First-principles data

Hf3AuO (Pm-3m); PBE; magnetic moment per formula unit: 0.00 μB
Eu3Pt3Si2P (P-62m, hexagonal); r2SCAN+rVV10 (remark: the magnetic order is undecided); total magnetic moment: 20.39 μB/formula unit